half-Heusler TiIrAs in F-43m by mBEEF -> unit cell volume 200.3 Å³, number of atoms in the cell 12
Li4Si2TeSe4S in Cm by HSE06 -> volume of the conventional unit cell 562.3 Å³, number of formula units Z 2
GeSb4Se7 in P-3m1, No. 164 by r²SCAN+rVV10 -> conventional cell volume 315.6 Å³, number of formula units Z 1
Co2(SeO3)F2 in Pnma, No. 62 by r²SCAN+U -> unit cell volume (32 atoms) 389.4 Å³